DFT results

At the HSE06+SOC level, electrons in AgSc(CO3)2 (space group C2/c) shows a peak relaxation-time-normalized power factor at 300 K of 14 ×10¹⁰ W/(m K² s), a peak relaxation-time-normalized power factor at 600 K of 34 ×10¹⁰ W/(m K² s) and a peak relaxation-time-normalized power factor at 900 K of 44 ×10¹⁰ W/(m K² s).

According to r2SCAN+SOC, Sc3Y3AsS5 (space group Cm, monoclinic) has a DOS within ~0.4 eV of EF of 0.460 states/eV per atom and an enthalpy of mixing ΔH_mix from the C2/m end members Sc6AsS5 and Y6AsS5 of 22.01 meV/atom.

According to HSE06, a (010)-oriented surface of Ni5Ru (space group Pmmn, orthorhombic) (d_slab = 3.7 Å) has a DOS within ~0.2 eV of EF of 0.178 states/eV per atom, a spin polarization around the Fermi energy of -13.51 % and a maximum site-projected spin moment of 1.717 μB.

According to r²SCAN, Ag2Lu (space group I4/mmm, tetragonal) has a volume per atom of 20 Å³/atom.

At the HSE06 level, InMgSm (space group P-62m, hexagonal) shows a 300 K conductivity-to-relaxation-time ratio (undoped) of 52 ×10¹⁸ per Ω m s, a 600 K conductivity-to-relaxation-time ratio (undoped) of 52 ×10¹⁸ per Ω m s and a 900 K conductivity-to-relaxation-time ratio (undoped) of 53 ×10¹⁸ per Ω m s.

According to r²SCAN, a (100)-oriented surface of CsCl-type CuGd (terminated by Gd over Cu) has an E_vac − EF of 3.2 eV.

According to r2SCAN+U, CrSr2SbO6 (space group P2_1/c, monoclinic) has a convex hull distance ΔE_hull of 0.0 meV/atom, a crystallographic density Dx of 6.03 g/cc and a formation energy per atom including spin-orbit coupling of -2.614 eV per atom.

According to HISS, In2Pd (space group Fm-3m, cubic) has a DOS within ~0.2 eV of EF of 0.312 states/eV per atom, a mean magnitude of the group velocity on the Fermi surface of 14.24 10⁵ m/s, a G_Hill of 27.54 GPa, a Hill Young's modulus EH of 75.01 GPa, a stiffness matrix element C11 of 125.2 GPa and a stiffness matrix element C12 of 73.29 GPa.

According to r2SCAN, from the elastic constants, Zr3GeO8 (space group P-43m) has a longitudinal sound velocity vl (polycrystalline average) of 7.81 km s⁻¹, a polycrystalline shear wave velocity vs of 4.05 km s⁻¹ and a Debye temperature (TD) derived from the elastic tensor of 609 K.

At the r²SCAN level, CrAlS3 (space group Pnma, orthorhombic) (T/K = 600) shows a 50% thermal conductivity accumulation frequency of 69 cm^-1 and a 90% thermal conductivity accumulation frequency of 152 cm^-1.

According to r²SCAN, SnInMg3 (space group P2_1/m, monoclinic) has an electronic density of states at the Fermi level N(EF) of 0.37 per eV per atom.

At the r²SCAN level, Cr2N9H24I3 (space group P6_3/mmc, hexagonal) shows a Weiss temperature θW of -303 K.